Computed values

a LaCuO$_2$(01$\bar{1}$2) (R$\bar{3}$m)/copper zinc silicon sulfide (010) (Pmn2$_1$) stack was studied in r2SCAN+rVV10, where its work per unit area to separate the interface into two free surfaces equals 0.90 J/m^2, its smallest cross-interface atomic separation equals 2.03 Å and its interface dipole equals -1.17 eV.
a niobium nitride (100) (Fm$\bar{3}$m)/iridium oxide (110) (P4$_2$/mnm) stack was studied in r2SCAN+rVV10, where its work per unit area to separate the interface into two free surfaces equals 3.55 J/m^2, its smallest cross-interface atomic separation equals 1.94 Å and its work function difference (NbN minus IrO$_2$) equals -2.92 eV.
a CoPt(001) (P4/mmm)/LaMg(100) (Pm$\bar{3}$m) stack was studied in r2SCAN+rVV10, where its work per unit area to separate the interface into two free surfaces equals 3.62 J/m^2, its smallest cross-interface atomic separation equals 2.67 Å and its work function difference (CoPt minus LaMg) equals 2.71 eV.
a PtSb(10$\bar{1}$0) (P6$_3$/mmc)/potassium(110) (Im$\bar{3}$m) stack was studied in r2SCAN+rVV10, where its work per unit area to separate the interface into two free surfaces equals 1.12 J/m^2, its smallest cross-interface atomic separation equals 3.19 Å and its work function difference (PtSb minus K) equals 2.18 eV.
Within r2SCAN+rVV10, a Co$_2$FeGa(111) (Fm$\bar{3}$m)/Ge$_4$As$_2$Te$_7$(0001) (R$\bar{3}$m) stack (remark: this method failed a lab check: work of separation) is found to have a work per unit area to separate the interface into two free surfaces of 2.23 J/m^2.
Cmcm Pd3S(001) on P63/mmc Dy(10-10) was studied in r2SCAN+rVV10, where its work per unit area to separate the interface into two free surfaces equals 3.97 J/m^2 and its smallest cross-interface atomic separation equals 2.48 Å.
Within r2SCAN+rVV10, a tantalum hemicarbide (0001) (P$\bar{3}$m1)/Y$_5$Si$_3$(10$\bar{1}$0) (P6$_3$/mcm) stack, coincidence cell 2 is found to have a work per unit area to separate the interface into two free surfaces of 3.88 J/m^2, a smallest cross-interface atomic separation of 2.58 Å and a work function difference (Ta$_2$C minus Y$_5$Si$_3$) of 0.707 eV.
Within r2SCAN+rVV10, a dimolybdenum carbide (010) (Pbcn)/iridium trifluoride (01$\bar{1}$2) (R$\bar{3}$c) stack (remark: this method failed a lab check: work of separation) is found to have a work per unit area to separate the interface into two free surfaces of 2.86 J/m^2.
Within r2SCAN+rVV10, a lead fluoride (110) (Fm$\bar{3}$m)/tin(IV) fluoride (001) (I4/mmm) stack is found to have a work per unit area to separate the interface into two free surfaces of 0.148 J/m^2, a smallest cross-interface atomic separation of 2.79 Å and an interface dipole of -0.483 eV.
P4mm PbTiO3(100) on R-3 BiI3(01-12) was studied in r2SCAN+rVV10, where its work per unit area to separate the interface into two free surfaces equals 0.32 J/m^2, its smallest cross-interface atomic separation equals 2.75 Å and its interface dipole equals -0.27 eV.
Within r2SCAN+rVV10, a praseodymium dihydride (111) (Fm$\bar{3}$m)/hafnium silicate (100) (I4$_1$/amd) stack (remark: this method failed a lab check: work of separation) is found to have a work per unit area to separate the interface into two free surfaces of 1.33 J/m^2.
a pentatitanium trisilicide (10$\bar{1}$0) (P6$_3$/mcm)/cadmium telluride (110) (F$\bar{4}$3m) stack was studied in r2SCAN+rVV10 (remark: this method failed a lab check: work of separation), where its work per unit area to separate the interface into two free surfaces equals 1.70 J/m^2.